Simulation summary

Q: What does r²SCAN+D3(BJ) give for AuBiO2 (P21/m)?
A: The unit cell volume is 137.3 Å³ and the number of formula units Z is 2.

Q: What does DFT (PBEsol) give for ZrTa2Nb2 (C2/m)?
A: The cell volume (Z = 2) is 183.5 Å³.

Task: estimate the r2SCAN meta-GGA result for CaCu2O4 (I41/a).
Answer: unit cell volume (Z = 4) 305.8 Å³

Task: estimate the r²SCAN+rVV10 result for RbScZnBr3Cl3 (P1).
Answer: conventional cell volume 275.2 Å³ and number of formula units Z 1

Task: estimate the SevenNet-0 (machine-learned potential) result for FePt (P4/nmm) (remark: doubtful: it relaxed to a cell whose proportions differ from the given one's by over 8%).
Answer: cell volume (Z = 2) 54.68 Å³

Q: What does DFT-LDA give for cubic Laves phase YRh2?
A: The unit-cell volume is 403.2 Å³ and the number of formula units Z is 8.

Q: What does HSE06 hybrid DFT give for Hg3ZnS2Se2 (Cmm2)?
A: The volume of the unit cell (16 atoms) is 417.0 Å³ and the volume per atom is 26.06 Å³.

Q: What does r2SCAN meta-GGA give for Ir3Cd2P (P4132)?
A: The unit-cell volume (Z = 4) is 377.8 Å³ and the volume per atom is 15.74 Å³.

Task: estimate the r2SCAN meta-GGA result for ScSF (P4/nmm).
Answer: volume of the conventional unit cell 82.44 Å³ and number of atoms in the cell 6

Task: estimate the r2SCAN meta-GGA result for In3GaN4 (Cm).
Answer: cell volume (16 atoms) 232.4 Å³ and volume per atom 14.53 Å³

Q: What does r²SCAN+rVV10 give for Ag3Sn5Bi2 (P-3m1)?
A: The volume of the unit cell (10 atoms) is 258.6 Å³.

Q: What does r2SCAN meta-GGA give for Sc3GaO (P63/mmc)?
A: The unit cell volume (10 atoms) is 165.8 Å³.

Task: estimate the r2SCAN meta-GGA result for Mg2CdHgTe4 (P3m1).
Answer: unit cell volume (8 atoms) 277.0 Å³

Task: estimate the r2SCAN meta-GGA result for Ta2Ni3Pt3 (P21/m).
Answer: unit cell volume (16 atoms) 223.0 Å³

Q: What does DFT-LDA give for bcc iron?
A: The cell volume V (2 atoms) is 20.93 Å³.

Q: What does r2SCAN meta-GGA give for TaNb2AlB8 (P6/mmm)?
A: The unit cell volume (Z = 1) is 108.7 Å³.

Q: What does DFT (PBEsol) give for Ba2TeO (P4/mmm)?
A: The volume of the unit cell is 134.0 Å³, the number of atoms in the cell is 4 and the volume per atom is 33.50 Å³.

Q: What does r2SCAN meta-GGA give for Mn2PdAu5 (Pbam)?
A: The unit-cell volume (Z = 2) is 266.1 Å³ and the volume per atom is 16.63 Å³.

Q: What does r²SCAN+rVV10 give for GaAlO2 (R-3m)?
A: The unit-cell volume (hexagonal axes) is 122.8 Å³, the number of formula units Z is 3 and the volume per atom is 10.23 Å³.

Task: estimate the DFT (PBEsol) result for α-chromium.
Answer: conventional cell volume (2 atoms) 22.24 Å³

Q: What does HSEsol give for wurtzite zinc oxide?
A: The volume of the unit cell (Z = 2) is 46.28 Å³ and the volume per atom is 11.57 Å³.

Task: estimate the DFT (PBEsol) result for rock-salt scandium antimonide.
Answer: volume of the conventional unit cell 194.8 Å³ and number of formula units Z 4

Q: What does r²SCAN+rVV10 give for AsO2 (P21)?
A: The volume of the conventional unit cell is 170.8 Å³ and the number of formula units Z is 4.

Q: What does DFT (PBEsol) give for LaYRu2Ge2Si4 (Amm2)?
A: The volume of the unit cell is 355.5 Å³ and the number of atoms in the cell is 20.

Task: estimate the CHGNet 0.3.0 (machine-learned potential) result for cuprous oxide (Pn-3m).
Answer: volume of the conventional unit cell (Z = 2) 78.56 Å³

Task: estimate the r²SCAN+SOC result for CuTe2S (Cm).
Answer: unit-cell volume 197.7 Å³ and number of formula units Z 2

Task: estimate the r2SCAN meta-GGA result for Ag2Ir5 (I4/mmm).
Answer: volume of the conventional unit cell 210.2 Å³ and number of formula units Z 2

Task: estimate the r2SCAN meta-GGA result for Zr4BN (Cmmm).
Answer: unit-cell volume 209.0 Å³, number of atoms in the cell 12 and volume per atom 17.42 Å³

Q: What does DFT (PBE) give for GaAl4P5 (Imm2)?
A: The unit-cell volume is 417.7 Å³ and the number of formula units Z is 2.

Q: What does DFT (PBE) give for GdCuPb (P63/mmc)?
A: The unit cell volume (Z = 2) is 141.3 Å³.

Task: estimate the r2SCAN meta-GGA result for Sr6NiGe (P3m1).
Answer: unit cell volume (8 atoms) 350.5 Å³

Task: estimate the DFT (PBE) result for NiCuAl2 (Cm).
Answer: unit-cell volume 102.9 Å³ and number of atoms in the cell 8